First-principles data

r2SCAN meta-GGA run on Fe3Co in P4/mmm finished: mean ε2 of the transitions between bands from 800 to 2500 nm = 24.8, mean absorption of a small sphere in water from 700 to 1350 nm = 5.8 μm² per μm³, mean absorption of a small sphere in water from 400 to 700 nm = 13.8 μm² per μm³
r2SCAN meta-GGA run on monoclinic scandium cobalt silicide (Sc3CoSi3) in C2/m finished: mean ε2 of the transitions between bands from 800 to 2500 nm = 31.6, mean absorption of a small sphere in water from 700 to 1350 nm = 6.8 μm² per μm³, mean absorption of a small sphere in water from 400 to 700 nm = 14.3 μm² per μm³